compound, symmetry, case, functional, remark, result
Ca6 O8 Sn1, "Fm3̄m, #225", "Li_{Ca}, at the allowed chemical potentials that minimize its formation energy", r2SCAN with HSE06 band edges, -, defect formation energy at the valence band maximum (q = +2) 1.03 eV; defect formation energy at the valence band maximum (q = 0) 1.86 eV; defect formation energy at the valence band maximum (q = -1) 2.95 eV
As4 Ba3 Si2, "C2/c, #15", -, hybrid DFT (HSE06), -, calculated direct band gap 1.46 eV; ρ 4.62 g/cm³; energy above the convex hull of competing phases -20 meV/atom
GaB3N4, P-43m, -, DFT (PBEsol), -, mh* (harmonic average over directions) 0.681 mₑ; GH 239.9 GPa; Young's modulus E in the Hill approximation 574.2 GPa; highest phonon frequency at q = 0 for the cell used in the calculation 1012 cm-1; ΔE_mix vs. F4̄3m GaN and F4̄3m BN 327.6 meV/atom; Hill-averaged Poisson ratio 0.197
C₈H₁₂Se₄, "P1̄, #2", -, rVV10, -, bulk elastic modulus 12 GPa
Dy2 S1 Se2, "Pnma, #62", -, r2SCAN+rVV10, -, atomic volume 23.4 Å³/atom
F2 O1 Sn2(010) surface, "C2/m, #12", terminated by Sn over 2 F, r2SCAN+rVV10, -, Δz of surface Sn (positive away from the slab center) 0.00 Å
Ge3 S2 Se3 Sn2, "R3m, #160", "ε_[0001] = -2.25%, uniaxial", r2SCAN+rVV10, -, atomic volume 23.3 Å³/atom
Ba1 P1 Pd1, "P2₁3, #198", -, DFT (r2SCAN), -, optical reflectivity R at 450 nm 37 %; optical reflectivity R at 550 nm 39 %; optical reflectivity R at 633 nm 47 %; optical reflectivity R at 650 nm 46 %
Al2 Fe1 Mn1, "Pmmm, #47", -, DFT (r2SCAN), "metallic, and in good metals electrons carry most of the heat", B/G 1.45; longitudinal elastic wave velocity (vl) 6.56 km s⁻¹; S-wave velocity VS 3.93 km s⁻¹; average acoustic velocity 4.35 km s⁻¹; Debye temperature TD 547 K; minimum lattice thermal conductivity 1.4 W/(m K)
ordered Ba₀.₇₅Sr₀.₂₅O, "Cmmm, #65", "V_{Ba}, Wyck. 2a, frac. coords. 0 0 0", r2SCAN with HSE06 band edges, further charges may be stable, number of unpaired electrons per defect of charge -1 1; number of unpaired electrons per defect of charge -2 0.00
amorphous O₀.₆₆₆₇Si₀.₃₃₃₃, -, C_{O}, hybrid DFT (HSE06), this method failed its lab check; a learned potential made the glass; HSE06 spreads holes too much in silica, SD of the (+2/+1) level above EV over sites 0.41 eV; SD of the (+1/0) level above EV over sites 0.61 eV; SD of the (0/-1) level above EV over sites 0.25 eV; SD of the (-1/-2) level above EV over sites 0.92 eV
Ni1 Rh2 Ru7, "P3m1, #156", under biaxial strain of -4.5% in the (0001) plane, optB86b-vdW, -, D(E) averaged from about 0.2 eV below to about 0.2 eV above EF 0.993 states/eV per atom
CsK4H5, C2/m, -1.5% biaxial strain in the (001) plane, sX-LDA, -, calculated Eg 3.18 eV
Mn2FeAl, Imm2, -, DFT (r2SCAN), -, d ln M/d ln V 1.10
Au3 Sb1, "Pm3̄m, #221", -, DFT (r2SCAN), -, optical reflectivity R at 450 nm 67 %; optical reflectivity R at 550 nm 65 %; optical reflectivity R at 633 nm 68 %; optical reflectivity R at 650 nm 68 %
Bi1 Pd1 Te3 Y4, "R3m, #160", -, r2SCAN+rVV10, -, bulk elastic modulus 71 GPa
KZnMoF6, Imma, -, hybrid DFT (HSE06), -, calculated direct band gap 4.06 eV
S4 Tl2 U1 Y1, "P2/m, #10", -, r2SCAN+rVV10, -, heat of formation -1.52 eV/atom
Al5 Fe4 Ir1, "P4/mmm, #123", -, PBEsol+DMFT, -, largest paramagnetic-state d-shell local moment at long times 0.603 Bohr magnetons; maximum instantaneous local moment of a d shell 1.732 Bohr magnetons; QP mass enhancement 1.664
amorphous Si₀.₆₂La₀.₁₇Ti₀.₁₆Y₀.₀₅O₁.₈₉, -, -, r2SCAN+rVV10, a learned potential made the glass, mass density 3.489 g/cm³; Young's modulus 69.8 GPa; average cation CN 4.86; average nearest-neighbor bond length 1.956 Å; energy of formation from the elements -3.20 eV/atom
Ca1 Sc2 Te4, "C2/m, #12", -, DFT (r2SCAN), -, shear modulus μ 22 GPa; Young's modulus 54 GPa
Ag2 K2 Se4 Sn1, "P2/c, #13", -, r2SCAN+SOC, -, VB spin splitting 0.00 meV; k-linear spin-splitting coefficient of the valence band 0.00 eV Å; spin-splitting energy ΔE (CB) 0.00 meV; CB spin-splitting coefficient α 0.00 eV Å
LaMgCrSnO6, Pc, -, r2SCAN+U, -, Curie temperature TC 7.0 K; T_ord (mean field) 11 K; TCW 11 K; magnon band width 3.7 meV; spin-wave stiffness coefficient 5.0 meV Å²; Aex 0.05 pJ/m
Cr2IrTe6, C2/m, -, r2SCAN+rVV10, -, dNN(Ir–Te) 2.66 Å; dNN(Cr–Te) 2.70 Å